| Formula | Space group | Method | Result |
|---|---|---|---|
| HfRhIn5 | P4/mmm | r²SCAN | hull distance 51 meV/atom; energy of cohesion 3.69 eV/atom; total DOS at the Fermi energy 0.35 per eV per atom; bare Sommerfeld coefficient 5.88 mJ/(mol K²); density ρ 9.43 g cm⁻³; SOC-corrected formation energy -0.296 eV/atom |
| W2Ni5Ir2 | P-1 | r²SCAN | hull distance 116 meV/atom; energy of cohesion 6.01 eV/atom; total DOS at the Fermi energy 0.80 per eV per atom; bare Sommerfeld coefficient 16.92 mJ/(mol K²); density ρ 15.4 g cm⁻³; SOC-corrected formation energy -0.074 eV/atom |
| Sr2MgAg4Al3 | P-4m2 | r²SCAN | hull distance 38 meV/atom; energy of cohesion 3.00 eV/atom; total DOS at the Fermi energy 0.56 per eV per atom; bare Sommerfeld coefficient 13.2 mJ/(mol K²); density ρ 5.21 g cm⁻³ |
| Sr2Fe4CP3 | Amm2 | r²SCAN | hull distance 110 meV/atom; energy of cohesion 4.55 eV/atom; total DOS at the Fermi energy 0.32 per eV per atom; bare Sommerfeld coefficient 7.6 mJ/(mol K²); density ρ 5.07 g cm⁻³ |
| Li2PdAuCd4 | P4/mmm | r²SCAN | hull distance 0.0 meV/atom; energy of cohesion 2.26 eV/atom; total DOS at the Fermi energy 0.28 per eV per atom; bare Sommerfeld coefficient 5.28 mJ/(mol K²); density ρ 9.06 g cm⁻³; SOC-corrected formation energy -0.392 eV/atom |
| LaMg2PtGa | I4mm | r²SCAN | hull distance 63 meV/atom; energy of cohesion 3.89 eV/atom; total DOS at the Fermi energy 0.62 per eV per atom; bare Sommerfeld coefficient 7.35 mJ/(mol K²); density ρ 6.78 g cm⁻³; SOC-corrected formation energy -0.709 eV/atom |
| K3Cr3TaSe8 | R-3m | r2SCAN+rVV10 | hull distance 42 meV/atom; energy of cohesion 4.00 eV/atom; total DOS at the Fermi energy 0.16 per eV per atom; bare Sommerfeld coefficient 5.7 mJ/(mol K²); density ρ 4.90 g cm⁻³; SOC-corrected formation energy -1.066 eV/atom |
| EuTiN2 | Pmmn | r²SCAN | hull distance 0.0 meV/atom; energy of cohesion 5.77 eV/atom; total DOS at the Fermi energy 0.26 per eV per atom; bare Sommerfeld coefficient 2.40 mJ/(mol K²); density ρ 6.85 g cm⁻³ |
| ZrPt6Cd | P4/mmm | r²SCAN | hull distance 0.0 meV/atom; energy of cohesion 5.83 eV/atom; total DOS at the Fermi energy 0.73 per eV per atom; bare Sommerfeld coefficient 13.76 mJ/(mol K²); density ρ 17.68 g cm⁻³; SOC-corrected formation energy -0.694 eV/atom |
| Nb5Ge2Sb | I4/mcm | r²SCAN | hull distance 28 meV/atom; energy of cohesion 5.77 eV/atom; total DOS at the Fermi energy 0.52 per eV per atom; bare Sommerfeld coefficient 9.76 mJ/(mol K²); density ρ 8.63 g cm⁻³; SOC-corrected formation energy -0.465 eV/atom |
| Zr4PdC2 | Cmcm | r²SCAN | hull distance 40 meV/atom; energy of cohesion 6.80 eV/atom; total DOS at the Fermi energy 0.50 per eV per atom; bare Sommerfeld coefficient 8.26 mJ/(mol K²); density ρ 7.14 g cm⁻³ |
| V2Mo6Al | C2/m | r²SCAN | hull distance 92 meV/atom; energy of cohesion 5.29 eV/atom; total DOS at the Fermi energy 0.75 per eV per atom; bare Sommerfeld coefficient 15.93 mJ/(mol K²); density ρ 8.67 g cm⁻³ |